Task: estimate the r²SCAN result for the Ti–O complex (Ti_Hf–O_i) in ferroelectric orthorhombic HfO2.
Answer: transition level above valence band (+2/0) 0.20 eV, transition level above valence band (0/-2) 1.60 eV, transition level above valence band (-2/-3) 3.59 eV and transition level above valence band (-3/-4) 4.64 eV

Task: estimate the r2SCAN with HSE06 band edges result for a B-on-N antisite defect (B_N) in orthorhombic Mg8B5N10I [Imma] (crystallographic position 16j, x/a = 0.14, y/b = 0.12, z/c = 0.1) (remark: further charges may be stable).
Answer: transition level above valence band (+4/+3) 0.46 eV, transition level below conduction band (+4/+3) 3.48 eV, transition level above valence band (+3/+1) 1.28 eV, transition level below conduction band (+3/+1) 2.65 eV, transition level above valence band (+1/0) 1.90 eV and transition level below conduction band (+1/0) 2.03 eV

Task: estimate the PBE0 result for Ge on Al's site next to a vacancy of N in wurtzite AlN [P63mc] (remark: Ge_Al–v_N(+4) may not be converged; at or just beyond a band edge in HSE06).
Answer: transition level above valence band (+4/+3) 0.30 eV and transition level below conduction band (+4/+3) 6.02 eV

Q: What does r2SCAN with HSE06 band edges give for N on Ge's site in half-Heusler TiPtGe [F-43m]?
A: The transition level above valence band (-2/-3) is 0.95 eV and the transition level below conduction band (-2/-3) is 0.68 eV.

Q: What does r2SCAN with HSE06 band edges give for H at an interstitial site (H_i) in monoclinic Cd2P6O17 [P2_1/c] (remark: By its imaginary polar vibration the perfect crystal would distort at 0 K, and these numbers are for the undistorted form)?
A: The transition level above valence band (+1/-1) is 3.98 eV and the transition level below conduction band (+1/-1) is 2.47 eV.

Task: estimate the r²SCAN result for the Ge–N complex (Ge_Y–N_O) in cubic Y2O3.
Answer: transition level above valence band (+4/+3) 0.32 eV, transition level above valence band (+3/+1) 0.96 eV, transition level above valence band (+1/0) 1.38 eV and transition level above valence band (0/-2) 3.38 eV

Q: What does r²SCAN give for the Cl–O complex (Cl_S–O_S) in 2H-WS2 [P6_3/mmc]?
A: The transition level above valence band (+1/0) is 0.84 eV.

Q: What does r2SCAN with HSE06 band edges give for an As dopant on a S site (As_S) in zinc-blende ZnS [F-43m]?
A: The transition level above valence band (0/-1) is 1.25 eV and the transition level below conduction band (0/-1) is 2.12 eV.

Q: What does PBE0 give for Ga vacancy in β-Ga2O3 [C2/m] (remark: the host may rearrange around v_Ga(-2); v_Ga can rearrange into a lower defect)?
A: The transition level above valence band (-1/-2) is 2.47 eV and the transition level above valence band (-2/-3) is 2.52 eV.

Task: estimate the HSE result for a F dopant on a Te site (F_Te) in monoclinic Cu2HgGeTe2Se2 [C2].
Answer: transition level above valence band (+1/0) 0.42 eV and transition level below conduction band (+1/0) 0.00 eV

Q: What does r2SCAN with HSE06 band edges give for the S vacancy (V_S) in trigonal Zn2SeS [P3m1]?
A: The transition level above valence band (+2/0) is 1.25 eV and the transition level below conduction band (+2/0) is 1.41 eV.

Q: What does DD-RSH-CAM give for Mg on La's site in LaSb3O9 [Cmcm] (remark: further charges may be stable)?
A: The transition level above valence band (0/-1) is 2.01 eV and the transition level below conduction band (0/-1) is 3.05 eV.

Task: estimate the DD-RSH-CAM result for a Zr dopant on a Pr site (Zr_Pr) in triclinic Rb3Pr3P4S16 [P-1] (Wyckoff position 2i (0.27, 0.98, 0.53)) (remark: 4f levels left out).
Answer: transition level above valence band (+1/0) 2.58 eV, transition level below conduction band (+1/0) 1.56 eV and transition level above valence band (0/-1) 3.96 eV

Q: What does HSE give for the Se vacancy (V_Se) in monoclinic BiRuSe [P2_1/c]?
A: The transition level above valence band (-1/-2) is 0.54 eV and the transition level below conduction band (-1/-2) is 0.41 eV.

Task: estimate the HSE result for interstitial H in MgP4 [P21/c] (remark: further charges may be stable).
Answer: transition level above valence band (+1/-1) 1.14 eV and transition level below conduction band (+1/-1) 0.07 eV

Q: What does r²SCAN give for the B–vacancy complex (B_Si–V_Ge) in zinc-blende SiGe (ordered alloy structure) (remark: B_Si–v_Ge(+1) can rearrange into a lower defect; B_Si–v_Ge(0) can rearrange into a lower defect; at or just beyond a band edge in HSE06)?
A: The transition level above valence band (+1/0) is -0.05 eV.

Task: estimate the HSE result for a F dopant on a Te site (F_Te) in cubic Zn3BeTe4 [P-43m].
Answer: transition level above valence band (+1/-1) 1.41 eV, transition level below conduction band (+1/-1) 1.37 eV, transition level above valence band (-1/-2) 2.31 eV, transition level below conduction band (-1/-2) 0.47 eV, transition level above valence band (-2/-3) 2.69 eV and transition level below conduction band (-2/-3) 0.09 eV

Task: estimate the HSE result for an O dopant on an As site (O_As) in monoclinic Mg2Si2AsP3 [C2].
Answer: transition level above valence band (+1/0) 1.17 eV, transition level below conduction band (+1/0) 0.76 eV, transition level above valence band (0/-1) 1.42 eV and transition level below conduction band (0/-1) 0.51 eV

Q: What does HSE give for the La–vacancy complex (La_Al–V_O) in α-Al2O3 [R-3c]?
A: The transition level above valence band (-1/-2) is 7.94 eV and the transition level below conduction band (-1/-2) is 0.16 eV.

Q: What does r2SCAN with HSE06 band edges give for the Ga vacancy (V_Ga) in rhombohedral GaAl3O6 [R-3] (remark: further charges may be stable)?
A: The transition level above valence band (-2/-3) is 3.20 eV and the transition level below conduction band (-2/-3) is 3.68 eV.

Task: estimate the HSE result for a Co dopant on a Sb site (Co_Sb) in rhombohedral BaSb2B2O7 [R32].
Answer: transition level above valence band (0/-1) 1.81 eV and transition level below conduction band (0/-1) 1.77 eV

Task: estimate the r2SCAN with HSE06 band edges result for a F dopant on a Te site (F_Te) in monoclinic LaCuTeS [P2_1/c].
Answer: transition level above valence band (+1/0) 1.05 eV and transition level below conduction band (+1/0) 0.01 eV

Task: estimate the r2SCAN with HSE06 band edges result for a Cr dopant on a Zn site (Cr_Zn) in hexagonal YZn3N3 [P6_3/mmc] (4f site at (1/3, 2/3, 0.63)).
Answer: transition level above valence band (+4/+3) 0.15 eV, transition level below conduction band (+4/+3) 1.69 eV, transition level above valence band (+3/+2) 0.19 eV, transition level below conduction band (+3/+2) 1.65 eV, transition level above valence band (+2/+1) 0.95 eV and transition level below conduction band (+2/+1) 0.90 eV

Q: What does HSE give for La on In's site in La3InO6 [Cmc21]?
A: The transition level above valence band (+2/+1) is 0.16 eV, the transition level below conduction band (+2/+1) is 4.12 eV, the transition level above valence band (+1/0) is 0.69 eV, the transition level below conduction band (+1/0) is 3.58 eV, the transition level above valence band (0/-2) is 3.82 eV and the transition level below conduction band (0/-2) is 0.46 eV.

Task: estimate the r²SCAN result for H at an interstitial site (H_i) in m-ZrO2.
Answer: transition level above valence band (+1/-1) 3.23 eV

Q: What does HSE give for a Na dopant on a Ca site (Na_Ca) in monoclinic CaP2O6 [Cc] (4a (0, 0.05, 0)) (remark: further charges may be stable)?
A: The transition level above valence band (0/-1) is 0.85 eV and the transition level below conduction band (0/-1) is 6.84 eV.

Q: What does HSE give for Li on Ca's site in anhydrite (CaSO4) [Cmcm] (remark: further charges may be stable)?
A: The transition level above valence band (0/-1) is 0.73 eV and the transition level below conduction band (0/-1) is 7.37 eV.

Task: estimate the HSE result for a Li dopant on a Cd site (Li_Cd) in orthorhombic HgCd2SeS2 [Cmc2_1].
Answer: transition level above valence band (+1/-1) 0.22 eV and transition level below conduction band (+1/-1) 1.17 eV

Task: estimate the HSE result for Sb on Te's site in Ba4Nb2TeO12 [R3m] (remark: further charges may be stable).
Answer: transition level above valence band (+1/-1) 0.88 eV and transition level below conduction band (+1/-1) 3.55 eV

Task: estimate the DD-RSH-CAM result for Ti on Y's site in YAG (Y3Al5O12) [Ia-3d].
Answer: transition level above valence band (+1/0) 3.17 eV, transition level below conduction band (+1/0) 4.98 eV, transition level above valence band (0/-1) 6.08 eV and transition level below conduction band (0/-1) 2.06 eV

Q: What does HSE give for B on C's site next to interstitial H in 4H-SiC [P63mc]?
A: The transition level above valence band (0/-2) is 2.87 eV and the transition level below conduction band (0/-2) is 0.27 eV.

Q: What does r2SCAN with HSE06 band edges give for a N dopant on an O site (N_O) in rhombohedral Sc6MoO12 [R-3] (Wyckoff site 18f, x = 0.03, y = 0.18, z = 0.88) (remark: further charges may be stable)?
A: The transition level above valence band (+3/-1) is 1.72 eV and the transition level below conduction band (+3/-1) is 2.08 eV.